DFT results

Co3Mn2Ge (Immm, #71) was studied in r2SCAN meta-GGA, where its net magnetic moment equals 9.0 μB per formula unit.